r2SCAN+rVV10 run on P63mc GaN(11-20) on P21 HfZrO4(10-2) [ferroelectric hafnia (210)] finished: work of separation = 1.62 J/m², shortest distance across = 1.90 Å, interface dipole = 0.70 eV
r2SCAN+rVV10 run on trigonal Ti₂O(011̄1) on tetragonal CuBS₂(110) (remark: this method failed a lab check: work of separation) finished: work of separation = 2.03 J/m²
r2SCAN+rVV10 run on orthorhombic LaLuO₃(100) on cubic CdS(110) finished: work of separation = 1.17 J/m², shortest distance across = 2.18 Å, interface dipole = -0.949 eV
r2SCAN+rVV10 run on orthorhombic Pd₇Se₄(110) on cubic CoSi(111) finished: work of separation = 2.93 J/m², shortest distance across = 2.25 Å, contact potential = 0.0290 eV
r2SCAN+rVV10 run on tetragonal BiOCl(001) on cubic Mg₂Si(111) finished: work of separation = 0.43 J/m², shortest distance across = 2.57 Å
r2SCAN+rVV10 run on cubic CsF(110) on trigonal ZrSe₂(0001) finished: work of separation = 0.200 J/m², shortest distance across = 3.40 Å, interface dipole = -0.425 eV
r2SCAN+rVV10 run on R-3m RbLuS2(10-14) on I4/mmm Ba4As2O(101) finished: work of separation = 0.892 J/m², shortest distance across = 2.09 Å, interface dipole = 1.57 eV
r2SCAN+rVV10 run on cubic RuAl(110) on orthorhombic GeSe(100) (remark: this method failed a lab check: work of separation) finished: work of separation = 1.94 J/m²
r2SCAN+rVV10 run on tetragonal ZnAl₂Se₄(100) on cubic Ge(100) finished: work of separation = 0.968 J/m², shortest distance across = 2.39 Å, interface dipole = 1.10 eV
r2SCAN+rVV10 run on Fm-3m Fe3Si(111) on R-3m RbTmS2(0001) (remark: this method failed a lab check: work of separation) finished: work of separation = 0.422 J/m²
r2SCAN+rVV10 run on orthorhombic YCuS₂(100) on monoclinic SrGeO₃(101̄) finished: work of separation = 0.990 J/m², shortest distance across = 2.16 Å, interface dipole = 1.23 eV
r2SCAN+rVV10 run on Ag(111) on Sc-ended ScB2(11−21) (aluminium diboride structure) finished: work of separation = 1.79 J/m², work of adhesion (at most twice the metal's surface energy) = 1.79 J/m², contact angle = 63 degrees, spacing = 1.97 Å
r2SCAN+rVV10 run on tetragonal AgInS₂(110) on cubic CdS(110) finished: work of separation = 1.08 J/m², shortest distance across = 2.50 Å, interface dipole = 0.278 eV
r2SCAN+rVV10 run on cubic TaC(100) on hexagonal Si₃N₄(101̄0) (remark: this method failed a lab check: work of separation) finished: work of separation = 1.85 J/m²
r2SCAN+rVV10 run on orthorhombic Ag₂O₃(010) on cubic LaAlO₃(100) finished: work of separation = 1.93 J/m², shortest distance across = 1.85 Å, interface dipole = 0.27 eV
r2SCAN+rVV10 run on tetragonal TiAl(110) on orthorhombic RuB₂(110) finished: work of separation = 3.75 J/m², shortest distance across = 2.19 Å, contact potential = -1.26 eV